First-principles data

According to AM05, Li1 Mg1 O6 Os2 in R32, #155 has a volume of the unit cell (hexagonal axes) of 302.7 Å³ and a number of formula units Z of 3.
According to PBEsol+U, Cs1 Cu1 Te1 in P63/mmc, #194 has a unit-cell volume of 201.0 Å³ and a number of atoms in the cell of 6.
According to rVV10, C7H4Cl2Se in P21/m, #11 has a cell volume V of 374.4 Å³ and a number of formula units Z of 2.
At the r2SCAN+U level, TiSnO4 in Cmmm shows a volume of the unit cell (Z = 2) of 135.2 Å³.
At the DFT-PBEsol level, Cd1 Mg1 Te2 in R3m, #160 shows a unit cell volume (hexagonal axes) of 412.5 Å³ and a number of formula units Z of 3.
According to DFT-PBEsol, Ge1 N4 Si1 Zr1 in Imma, #74 has a unit cell volume of 299.1 Å³ and a number of formula units Z of 4.
At the DFT (r2SCAN) level, Cs2NaAsO4 in P21/m shows a cell volume of 308.6 Å³ and a number of formula units Z of 2.
According to DFT (r2SCAN), Y2Sc2AlInAs6 in P2/m has a cell volume of 265.9 Å³, a number of atoms in the cell of 12 and a volume per atom of 22.16 Å³.
At the rev-vdW-DF2 level, F48 S7 Te1 in Im-3m, #229 shows a unit cell volume (112 atoms) of 1689 Å³.
At the SOGGA level, 9R-ZnS shows a volume of the conventional unit cell (hexagonal axes) of 342.7 Å³, a number of formula units Z of 9 and a volume per atom of 19.04 Å³.
At the DFT-PBEsol level, Cl4 Cr1 Rb2 in I4/mmm, #139 shows a conventional cell volume (14 atoms) of 386.8 Å³ and a volume per atom of 27.63 Å³.
At the DFT-PBEsol level, α-KLuW2O8 shows a conventional cell volume of 612.5 Å³ and a number of atoms in the cell of 48.
At the DFT (r2SCAN) level, In1 O3 Tl1 in R-3, #148 shows a unit cell volume (hexagonal axes, Z = 6) of 406.5 Å³.
According to DFT (r2SCAN), Ag2 Ga1 Zr1 in Pmma, #51 has a unit cell volume of 292.5 Å³ and a number of formula units Z of 4.
At the DFT-PBEsol level, Cd5SnS5Se in P3m1 shows a volume of the unit cell (12 atoms) of 249.4 Å³.
At the DFT (r2SCAN) level, Co3 Pd1 Sc2 in P63/mmc, #194 shows a cell volume of 176.4 Å³ and a number of formula units Z of 2.
At the DFT-PBEsol level, Nb1 Ru3 Ta1 in Cmmm, #65 shows a volume of the unit cell (Z = 4) of 306.5 Å³.
According to r2SCAN+U+rVV10, Ga2 Mn3 O8 in C2/m, #12 has a unit cell volume of 274.0 Å³ and a number of atoms in the cell of 26.
At the PET-OMAD-S (machine-learned potential) level, ordered Ga0.5Al0.5As in P3m1, #156 shows a conventional cell volume of 273.7 Å³ and a number of atoms in the cell of 12.
According to hybrid DFT (HSE06), monoclinic LaPO4 has a volume of the unit cell (24 atoms) of 308.9 Å³.
At the DFT (LDA) level, Br6 Cd1 Cs1 Sc1 in P312, #149 shows a cell volume V of 319.2 Å³ and a number of atoms in the cell of 9.
According to DFT (r2SCAN), Ge1 In1 Pt1 in C2/m, #12 has a cell volume V (12 atoms) of 227.8 Å³.
At the rVV10 level, NbSe2 in R-3m shows a unit cell volume (hexagonal axes) of 208.1 Å³ and a number of formula units Z of 3.
At the r2SCAN+rVV10 level, N4 Si1 Sn1 Zn2 in Pna21, #33 shows a volume of the conventional unit cell (32 atoms) of 374.1 Å³.